crystal  space group  case  theory  remark  electron effective mass [m_e]
KTl2NdBr6  #146  -  r2SCAN+rVV10  -  2.20
Cs2Ca2H2ClF3  #69  -  MS0  -  0.62
Ag2SbAlSe4  #82  -  r²SCAN  -  0.71
Pb3Hg2SSe4  R3m  -  GGA-PBEsol  -  0.12
LiCuSnO4  #12  -  r²SCAN  -  9.10
Cu2InGaO4  R-3m  2 + 2 superlattice  PBEsol+U  -  0.34
PtSiS  Pca21  -  r²SCAN  -  0.27
SrCaO2  #166  -  mTASK  -  0.55
Cu2SiS3  Fdd2  -  r²SCAN  -  0.33
Al2GeS  #122  at a pressure of 2 GPa  HSE06  -  0.31
Sr2AsI  #166  -  GLLB-SC  -  0.47
Ba9Ta2(N3)N9  P-1  -  r²SCAN  -  5.30
BiCrBr6  C2  -  LDA  -  1.62
Ni(OH)2  P-3m1  -  r2SCAN+U+rVV10  -  0.42
Rb4Pt2S2TeSe  #8  -  AK13  doubtful  1.04
La17Al4Ge9N33  F-43m  -  r²SCAN  -  1.10